{"compound": "ZnCr₄V₅", "space_group": "P4/mmm", "method": "r²SCAN", "incompressibility [GPa]": 125}
{"compound": "LiGeNO", "space_group": "Pmmn", "method": "HSE", "remark": "without LO-TO splitting", "highest-frequency Γ mode without LO–TO splitting [cm^-1]": 787}
{"compound": "zinc-blende BeTe(110)/cubic Ge(110) heterojunction, lattice match 2", "method": "r²SCAN+rVV10 with HSE06 band edges", "valence band step from Ge to BeTe [eV]": -1.05, "conduction band step from Ge to BeTe [eV]": 0.664}
{"compound": "PtRhRu", "space_group": "Pmmn", "method": "r²SCAN", "distance between the nearest ruthenium and platinum atoms [angstrom]": 2.64, "shortest Ru–Ru bond length [angstrom]": 2.64, "shortest Rh–Rh bond length [angstrom]": 2.69}
{"compound": "Pt₂Ir₂Rh", "space_group": "C2/m", "method": "r²SCAN", "ε2^inter(0.5 eV)": 294, "ε2^inter(0.75 eV)": 118, "ε2^inter(1 eV)": 68, "ε2^inter(1.25 eV)": 51, "ε2^inter(1.5 eV)": 41, "ε2^inter(2 eV)": 31}
{"compound": "BaS₃", "space_group": "P-42₁m", "system": "excess electron self-trapped as a small polaron", "method": "r²SCAN+rVV10", "EST [eV]": 0.35, "energy level below the conduction band minimum [eV]": 1.46, "distortion energy E_dist [eV]": 1.11, "hopping barrier [eV]": 0.35}
{"compound": "Al₆Ga₁₂Rh", "space_group": "P-1", "method": "r²SCAN", "Rh-4d N(EF) per eV per Rh atom": 0.27, "Ga-4s N(EF) per eV per Ga atom": 0.083, "Ga-4p N(EF) per eV per Ga atom": 0.25, "Al-3p N(EF) per eV per Al atom": 0.18}
{"compound": "a-AlSiBOx (Al:Si:B = 58:29:13)", "method": "r²SCAN with HSE06's shift", "remark": "a learned potential made the glass", "computed Tauc optical gap [eV]": 6.241, "refractive index at 633 nm": 1.581}
{"compound": "Sc4COS2", "space_group": "P2/m", "method": "r²SCAN", "modulus of rigidity (G) [GPa]": 94.4, "modulus of elasticity [GPa]": 229, "transverse contraction ratio": 0.21, "crystal density [g/cm^3]": 3.85, "bulk modulus −V(∂P/∂V) [GPa]": 133, "universal elastic anisotropy index": 0.09}
{"compound": "SnFe₃", "space_group": "P6₃/mmc", "system": "ε_biax = +1% in the (10-10) plane, all other strains zero", "method": "PBEsol+DMFT", "largest paramagnetic-state d-shell local moment at long times [μ_B]": 1.746, "instantaneous d-shell moment (maximum over sites) [μ_B]": 2.301, "ratio of the quasiparticle effective mass to the band mass": 4.546}
{"compound": "CaH₂At₂", "space_group": "C2/m", "method": "r²SCAN+rVV10", "conduction-band effective mass along b [m_0]": 0.50, "mn* at 10° to the bc-plane normal [m_0]": 0.74, "electron effective mass at 10° from the c axis [m_0]": 2.7}
{"compound": "SnZn₂PdSr", "space_group": "Imm2", "method": "r²SCAN", "Bader volume averaged over Sr sites [Å^3]": 19.7, "Bader volume averaged over Pd sites [Å^3]": 24.1, "Bader volume averaged over Zn sites [Å^3]": 19.0, "Bader volume averaged over Sn sites [Å^3]": 28.1}